Computed values

crystal & symmetry & system & method & remark & result \\
\hline
Pd$_{2}$SiSnSr & P4/nmm & - & DFT (r2SCAN) & - & n(Pd 4d) per atom summed over filled states 9.4; E$_{F}$-referenced center of mass of the occupied Pd 4d partial DOS -3.56 eV; n(Sn 5s) per atom summed over filled states 1.5; E$_{F}$-referenced center of mass of the occupied Sn 5s partial DOS -7.44 eV; n(Sn 5p) per atom summed over filled states 2.9; E$_{F}$-referenced center of mass of the occupied Sn 5p partial DOS -3.02 eV \\
NiO$_{3}$Pt & R-3 & - & r2SCAN+U & - & electron effective mass in the ab plane 2.9 m_0; electron mass parallel to the c-axis 3.3 m_0 \\
Ga$_{2}$SeTe & Pnma & 2D form, 1-layer-thick film & PET-OMat-S+D3(BJ) (machine-learned potential) & - & cleavage energy 0.29 J m-2 \\
SbSn$_{3}$Ti$_{12}$ & Pmmm & - & DFT (r2SCAN) & - & Fermi-level density of states 0.79 per eV per atom \\
IrN$_{2}$PtSr$_{2}$ & Pmmm & - & DFT (r2SCAN) & - & K$_{0}$ 114 GPa \\
FeHfRuSn & F-43m & - & DFT (r2SCAN) & - & phonon free energy F$_{ph}$(50 K) 32 meV atom⁻¹; phonon free energy F$_{ph}$(100 K) 29 meV atom⁻¹; phonon free energy F$_{ph}$(200 K) 12 meV atom⁻¹; phonon free energy F$_{ph}$(298 K) -15 meV atom⁻¹; phonon free energy F$_{ph}$(600 K) -143 meV atom⁻¹; phonon free energy F$_{ph}$(1000 K) -371 meV atom⁻¹ \\
a-Al$_{2}$O$_{3}$ with a MoRe overlayer & - & - & r2SCAN with HSE06 band edges & a learned potential made the glass; doubtful & p-type SBH 4.27 eV \\
wurtzite-stannite Cu$_{2}$MnSe$_{4}$Si & - & neutral Si vacancy, μ_Si at the Si-rich limit & DFT (r2SCAN) & - & formation energy before relaxation 3.44 eV \\